r2SCAN with HSE06 band edges gives nickel replacing calcium in SrCa2O3 (P-3m1, No. 164) (in the growth that favours it most) a formation energy at the VBM for charge state +2 of -0.45 eV, a formation energy at the VBM for charge state +1 of 0.21 eV, a formation energy at the VBM for charge state 0 of 1.23 eV, a formation energy at the VBM for charge state -1 of 4.98 eV and a formation energy at the VBM for charge state -2 of 9.48 eV. r2SCAN with HSE06 band edges gives lithium replacing strontium in SrSn(PO4)2 (C2/c, No. 15) (in the growth that favours it most) (remark: further charges may be stable) a formation energy at the VBM for charge state 0 of 1.94 eV and a formation energy at the VBM for charge state -1 of 3.59 eV. r2SCAN with HSE06 band edges predicts that lithium replacing zinc in ZnGaAsS (R3m, No. 160) (in the growth that favours it most) has a formation energy at the VBM for charge state 0 of 0.75 eV and a formation energy at the VBM for charge state -1 of 0.79 eV. r2SCAN with HSE06 band edges predicts that the silicon self-interstitial in Ga2SiS (I-42d, No. 122) (in the growth that favours it most) has a formation energy at the VBM for charge state +4 of 2.17 eV, a formation energy at the VBM for charge state +3 of 1.92 eV, a formation energy at the VBM for charge state +2 of 1.46 eV, a formation energy at the VBM for charge state +1 of 2.05 eV, a formation energy at the VBM for charge state 0 of 3.05 eV and a formation energy at the VBM for charge state -1 of 4.43 eV. r2SCAN+rVV10 with HSE06 band edges gives cobalt replacing cadmium in greenockite (cadmium sulfide) (in the growth that favours it most) a formation energy at the VBM for charge state +1 of -0.02 eV, a formation energy at the VBM for charge state 0 of 0.20 eV and a formation energy at the VBM for charge state -1 of 2.79 eV. r2SCAN with HSE06 band edges predicts that the fluorine self-interstitial in ScInF4 (C2/c, No. 15) (in the growth that favours it most) has a formation energy at the VBM for charge state +1 of -0.06 eV. r2SCAN with HSE06 band edges gives a copper vacancy in CuInZrSe3 (Cmcm, No. 63) (in the growth that favours it most) a formation energy at the VBM for charge state 0 of 0.68 eV and a formation energy at the VBM for charge state -1 of 0.68 eV. r2SCAN+rVV10 with HSE06 band edges predicts that N on Se's site in K2GeSe3 (P-1) (site 2i at 0.28 0.96 0.47, in the growth that favours it most) has a formation energy at the VBM for charge state 0 of 2.93 eV and a formation energy at the VBM for charge state -1 of 4.07 eV. r2SCAN+rVV10 with HSE06 band edges predicts that an arsenic vacancy in AgAl3As2Te2 (P-4m2, No. 115) (in the growth that favours it most) (remark: further charges may be stable) has a formation energy at the VBM for charge state +1 of 3.06 eV, a formation energy at the VBM for charge state 0 of 3.71 eV and a formation energy at the VBM for charge state -1 of 3.90 eV. r2SCAN+rVV10 with HSE06 band edges predicts that Te vacancy in BiSiTe3 (R-3) (in the growth that favours it most) (remark: further charges may be stable) has a formation energy at the VBM for charge state +2 of 1.45 eV, a formation energy at the VBM for charge state +1 of 1.75 eV, a formation energy at the VBM for charge state 0 of 1.61 eV, a formation energy at the VBM for charge state -2 of 3.06 eV, a formation energy at the VBM for charge state -3 of 4.50 eV and a formation energy at the VBM for charge state -4 of 6.04 eV. r2SCAN with HSE06 band edges predicts that Mg on Al's site in Cu2GaAlSe4 (I-42m) (in the growth that favours it most) (remark: further charges may be stable) has a formation energy at the VBM for charge state -1 of 0.75 eV. r2SCAN+rVV10 with HSE06 band edges predicts that the silicon self-interstitial in SnSiSe3 (P2_1/c, No. 14) (in the growth that favours it most) (remark: further charges may be stable) has a formation energy at the VBM for charge state +2 of 0.15 eV, a formation energy at the VBM for charge state +1 of 1.23 eV and a formation energy at the VBM for charge state 0 of 1.89 eV. r2SCAN with HSE06 band edges predicts that fluorine replacing oxygen in lanthanum oxyorthosilicate (C2/c, No. 15) (site 4e at 0 0.25 0.25, in the growth that favours it most) has a formation energy at the VBM for charge state +1 of -3.58 eV and a formation energy at the VBM for charge state 0 of 1.40 eV. r2SCAN with HSE06 band edges gives N on O's site in SrC2O2N2 (R3c) (site 18b at 0.14 0.43 0.81, in equilibrium with the phases into which the crystal would decompose) a formation energy at the VBM for charge state -1 of 3.98 eV. r2SCAN with HSE06 band edges predicts that In vacancy in PtIn6Ge2O9 (Fm-3m) (in the growth that favours it most) has a formation energy at the VBM for charge state -1 of 3.35 eV. r2SCAN with HSE06 band edges gives interstitial O in Sr7Zr(BO3)6 (R-3) (in the growth that favours it most) (remark: further charges may be stable) a formation energy at the VBM for charge state 0 of 2.30 eV, a formation energy at the VBM for charge state -1 of 4.48 eV and a formation energy at the VBM for charge state -2 of 7.16 eV.